Computed values

## BaFeBO4 in P312
r²SCAN+U results
net magnetic moment: 0.00 μB per formula unit

## Mo2S10Sn2V in P-3m1
r²SCAN+SOC results
remark: another spin order may be lower
total spin moment: 1.13 μB per formula unit

## IrCoPbO6 in P-31m
PBEsol results
remark: another spin order may be lower
total magnetic moment: 0.81 μB/formula unit

## AgO3Ra2 in P42/mmc
r²SCAN results
total spin moment: 0.00 μB per formula unit

## Hf4MoPd in P4/mmm
PBE results
net magnetic moment: 0.00 μB per formula unit

## divanadium hydride (V2H) in P42/m
r²SCAN results
magnetic moment per formula unit: 0.00 μB

## VZr in Cmmm
PBEsol results
remark: doubtful; another spin order may be lower
net moment: 0.64 μB per formula unit

## AgAuBr2 in C2/m
r²SCAN+rVV10 results
magnetic moment: 0.00 μB/formula unit

## MnRbSb2 in P4/nmm
r²SCAN results
net moment: 0.00 μB/formula unit

## Co4NbNi in F-43m
HSEsol results
magnetic moment per formula unit: 6.79 μB

## Mn3CoAsP3 in Pm
r²SCAN results
total magnetic moment per formula unit: 0.00 μB

## CuGe2MnY in I-4m2
LDA results
magnetic moment per formula unit: 2.78 μB

## CaNi2P2O8 in P-3
PBE+U results
total magnetic moment: 0.00 μB/formula unit

## lanthanum ferrite (LaFeO3) in P4/mbm
PBEsol results
remark: another spin order may be lower
net magnetic moment: 2.91 μB/formula unit

## cotunnite-type barium bromide chloride
r²SCAN+rVV10 results
magnetic moment per formula unit: 0.00 μB

## LiB2C2 in Pmm2
r²SCAN results
magnetic moment per formula unit: 0.00 μB

## Ta3V2Si3C in P63/mcm
PBE results
total spin moment: 0.00 μB per formula unit

## SrCdB2O5 in C2/c
r²SCANh results
magnetic moment: 0.00 μB per formula unit

## CdLa2O2Se2 in P42/nmc
r²SCAN results
total magnetic moment per formula unit: 0.00 μB

## AlCoTiV in F-43m
PBEsol+SOC results
magnetic moment per formula unit: 3.00 μB

## Rb2MnFeC6N6 in Fm-3m
HSE06 results
remark: another spin order may be lower
net moment: 1.00 μB per formula unit

## CrOCl in P2/c
PBEsol results
magnetic moment: 0.00 μB per formula unit

## AgB2F8Ni in P-3m1
MGGAC results
remark: another spin order may be lower
total magnetic moment: 1.34 μB per formula unit

## FeIr3Rh in Cm
HSE06 results
remark: not the ground state
magnetic moment: 4.11 μB per formula unit